Computed values

- β′-As2Te3: r2SCAN + SOC (remark: The undoped crystal's own electrons and holes change the coefficient by 10 μV/K or more up to 10¹⁹ per cm³ at 600 K and up to 10²⁰ at 900 K, and the second set's often at heavier doping and lower temperature too. Those values, of which some even have their sign reversed, hang on the gap, and on giving electrons and holes the same relaxation time. r2SCAN usually makes a gap too narrow. In the DFT code and without spin-orbit coupling, HSE06 gives these bands a gap of 0.62 eV) Seebeck coefficient S (undoped, DOS scattering, 300 K) -254 μV K⁻¹, Seebeck coefficient S (undoped, DOS scattering, 600 K) -99 μV K⁻¹, Seebeck coefficient S (undoped, DOS scattering, 900 K) -50 μV K⁻¹
- La4CoPd [C2/c]: r²SCAN Weiss temperature θW 2.3 K
- SnTeSe4 [P2/m], at 600 K: r2SCAN+rVV10 median vg of heat-carrying phonons along the direction of lowest κ 1.1 km s⁻¹, median phonon scattering time for heat-carrying modes in the direction of poorest heat conduction 26 ps
- triclinic C6H6Cl6FeO9Ru2 [P-1], P = 1.5 GPa: HSE calculated E_gap 3.13 eV
- rhombohedral Sr3YFeO6 [R-3c]: r2SCAN+U (remark: without LO-TO splitting) top zone-centre optical mode 576 cm-1
- GaSiAsS [P3m1], at 600 K: r2SCAN+rVV10 phonon frequency at 50% of cumulative κ_lat (grain size 100 nm) 86 cm-1, phonon frequency at 90% of cumulative κ_lat (grain size 100 nm) 138 cm-1
- hexagonal TaNb2B6 [P6/mmm]: r²SCAN CIELAB lightness L* 87, a* coordinate in CIELAB color space -3, CIE 1976 b* coordinate 4, metric chroma C*ab 5
- cubic perovskite BaRuO3: r²SCAN formation enthalpy -2.02 eV per atom